Simulation summary

| Formula | Symmetry | Theory | Remark | Unit cell volume (hexagonal axes, Z = 3) [Å³] | Volume per atom [Å³] |
|---|---|---|---|---|---|
| rhombohedral SrCaRuCuO6 | R3 | TM | doubtful: the cell isn't fully relaxed | 351.4 | 11.71 |